First-principles data

According to PBE, bcc indium has a unit cell volume (2 atoms) of 55.53 Å³.
According to r²SCAN, CaCl2I2Rb2 [I4/mmm] has a unit cell volume (Z = 2) of 537.7 Å³ and a volume per atom of 38.41 Å³.
At the PET-MAD-S 1.6 (machine-learned potential) level, NbO6Sr2Ti [P4/mmm] shows a unit cell volume (10 atoms) of 125.9 Å³.
According to vdW-DF-C09, BiK2Te4Y [P2/m] has a unit cell volume (Z = 1) of 282.6 Å³.
At the PET-OMAD-S (machine-learned potential) level, BaNbP2 [R-3m] shows a unit cell volume (hexagonal axes) of 261.8 Å³ and a number of atoms in the cell of 12.
At the LDA level, Li2PbS3 [Imm2] shows a unit cell volume (12 atoms) of 260.3 Å³.
According to MACE-MPA-0 (machine-learned potential), CGeSi2 [R3m] (remark: doubtful: it relaxed to a cell whose proportions differ from the given one's by over 8%) has a unit cell volume (hexagonal axes, Z = 3) of 178.0 Å³.
At the r2SCAN+U level, CrO9Sr3Ta2 [P-3m1] shows a unit cell volume (15 atoms) of 188.6 Å³.
At the optPBE-vdW level, NbV [P4/nmm] shows a unit cell volume of 63.47 Å³, a number of formula units Z of 2 and a volume per atom of 15.87 Å³.
At the PBEsol level, Cd2Hg2Mg2S3Te3 [C2] shows a unit cell volume of 686.5 Å³, a number of atoms in the cell of 24 and a volume per atom of 28.60 Å³.
According to PET-OMAD-S (machine-learned potential), Ag8Pt [I4/mmm] has a unit cell volume of 294.6 Å³ and a number of atoms in the cell of 18.
According to r²SCAN, layered LiTiO2 [R-3m] has a unit cell volume (hexagonal axes, Z = 3) of 109.6 Å³.